DFT results

tetragonal Mo4TiNb3 (space group P4/mmm)
functional: MACE-MPA-0 (machine-learned potential)
volume of the unit cell: 133.9 Å³
number of atoms in the cell: 8

orthorhombic La2CaO4 (space group Pnma)
functional: r2SCAN meta-GGA
unit cell volume (28 atoms): 443.8 Å³

MgZrRuRh (space group F-43m)
functional: HSEsol
conventional cell volume (16 atoms): 248.8 Å³
volume per atom: 15.55 Å³

orthorhombic CoLaO3 (space group Imma)
functional: r2SCAN meta-GGA
remark: doubtful
unit cell volume: 227.7 Å³
number of formula units Z: 4